Computed values

* hexagonal Ni3Cu in P-6m2: r2SCAN L* value 87, colour parameter a* -2, b* 4, C* 5
* orthorhombic BaMgZnS3 in Pmn2_1: r2SCAN, of the electrons alone, at long wavelengths birefringence Δn 0.077, real part of the refractive index 2.139
* hexagonal Mg14NiBi in P-6m2: r2SCAN calculated band-gap energy 0.0 eV
* Ag(111) contact on SiO2(101) [I-42d]: r2SCAN+rVV10 with HSE06 band edges (remark: this method failed a lab check: a barrier's change between two metals on one substrate) ΦBn 3.44 eV, ΦBp 4.39 eV; vs observed: Ag on SiO2: Schottky barrier for electrons 4.2 eV (metal Fermi level to SiO2 conduction band edge, MOS structure)
* CdZnTe2(001) [zincblende (100)]/BaSnO3(100) junction: r2SCAN+rVV10 with HSE06 band edges Ev(CdZnTe2) - Ev(BaSnO3) 2.50 eV, Ec(CdZnTe2) - Ec(BaSnO3) 1.44 eV
* Y3PtGe3 in C2/m: r2SCAN C44 69.6 GPa, C55 47.3 GPa, C66 60.6 GPa, C15 0.7 GPa, C25 7.3 GPa, C35 6.7 GPa
* trigonal TaTiVN3 in P3: PBEsol lowest zone-center optical phonon frequency (negative if imaginary) 154.4 cm⁻¹, basal-plane resistivity due to electron-phonon scattering at 300 K 31.65 micro-ohm cm, c-axis electron-phonon resistivity at 300 K 21.95 micro-ohm cm, λe-ph 0.284, mean free path le of conduction electrons at 300 K 8.903 nm
* triclinic C7H7NO3S in P-1: r2SCAN+rVV10 C24 -1.0 GPa, C25 5.6 GPa, C26 0.2 GPa, C34 4.3 GPa, C35 4.8 GPa, C36 3.8 GPa
* wurtzite GaN in P63mc, Ge on Ga's site next to interstitial N: HSE06 E_bind for p-type limit, EF = Ev (energy cost of separating the pair) -1.02 eV, E_bind for EF = Ev + Eg/2 (energy cost of separating the pair) -0.22 eV, E_bind for n-type limit, EF = Ec (energy cost of separating the pair) 0.97 eV, E_bind for neutral defects (energy cost of separating the pair) 1.56 eV
* Na2BeGeCl6 in R3: r2SCAN one-dimensional √⟨u²⟩ for Ge at 0 K 5.3 pm, one-dimensional √⟨u²⟩ for Ge at 300 K 15.6 pm
* orthorhombic SrAg3Al2 in Cmcm: r2SCAN C11 88.2 GPa, C12 44.3 GPa, C13 33.5 GPa, C22 111 GPa, C23 47.3 GPa, C33 129 GPa
* orthorhombic Sr2Mg4SnGe3 in C222, Ba(Sr), 1 of 6 replaced: v2-sregTM (remark: doubtful) near-Fermi-level density of states (DOS, window half-width ≈ 0.4 eV) 0.197 states/eV per atom